First-principles data

Formula & Space group & Theory & Result \\
\hline
ordered MgPbP1.5As0.5 & C2 & DFT-LDA & unit cell volume (16 atoms) 423.9 Å³ \\
PbLaO2Cl & Cmcm & r2SCANh & unit cell volume 401.4 Å³; number of atoms in the cell 20 \\
BiBaSe3 & P2_12_12_1 & r2SCAN+rVV10 & unit cell volume (Z = 8) 1211 Å³ \\
Heusler Ga2IrLi & - & r²SCAN & unit cell volume (Z = 4) 219.0 Å³ \\
BiCrTb3Nd3Te & P-6 & GGA-PBEsol & unit cell volume (Z = 1) 254.1 Å³; volume per atom 28.23 Å³ \\
rock salt HfC & - & GGA-PBE & unit cell volume 98.61 Å³; number of atoms in the cell 8 \\
Sr2IrPtN2 & Pmmm & MACE-MPA-0 (machine-learned potential) & unit cell volume 113.9 Å³; number of atoms in the cell 6 \\
ordered Ba0.5Ca0.5ZrO3 & I-42m & SevenNet-l3i5+D3(BJ) (machine-learned potential) & unit cell volume (20 atoms) 283.1 Å³ \\